Calculated properties

Task: estimate the r²SCAN result for Ho2Re3Si5 (P4/mnc) (remark: metallic, and in good metals electrons carry most of the heat).
Answer: bulk over shear modulus 1.85, longitudinal sound speed 5.43 km/s, transverse sound speed 3.04 km/s, mean sound speed 3.39 km/s, Debye temperature 397 K and minimum lattice thermal conductivity 0.99 W/(m K)

Task: estimate the r²SCAN result for CaCo4As12 (Im-3) (remark: metallic, and in good metals electrons carry most of the heat).
Answer: bulk over shear modulus 1.53, longitudinal sound speed 5.65 km/s, transverse sound speed 3.34 km/s, mean sound speed 3.70 km/s, Debye temperature 429 K and minimum lattice thermal conductivity 1.0 W/(m K)

Q: What does r²SCAN+U+rVV10 give for Na2Mn2(C2O4)(SO3)2·2H2O (C2/c)?
A: The bulk over shear modulus is 3.14, the longitudinal sound speed is 5.40 km/s, the transverse sound speed is 2.56 km/s, the mean sound speed is 2.88 km/s, the Debye temperature is 379 K and the minimum lattice thermal conductivity is 1.1 W/(m K).

Task: estimate the r²SCAN result for FeNiP (P-62m) (remark: metallic, and in good metals electrons carry most of the heat).
Answer: bulk over shear modulus 2.18, longitudinal sound speed 6.18 km/s, transverse sound speed 3.30 km/s, mean sound speed 3.69 km/s, Debye temperature 490 K and minimum lattice thermal conductivity 1.4 W/(m K)